According to HSE06, Li3InP2 [P42/nmc] has a volume of the unit cell of 857.8 Å³ and a number of atoms in the cell of 48.
At the r²SCAN+rVV10 level, FeRh3Bi8 [Cm] shows a volume of the unit cell (24 atoms) of 587.0 Å³ and a volume per atom of 24.46 Å³.
At the r2SCAN level, KCr2SbO6 [P63/mcm] shows a volume of the unit cell (20 atoms) of 311.4 Å³.
At the r2SCAN level, ZrZn2 [P63/mmc] shows a volume of the unit cell of 102.5 Å³, a number of atoms in the cell of 6 and a volume per atom of 17.08 Å³.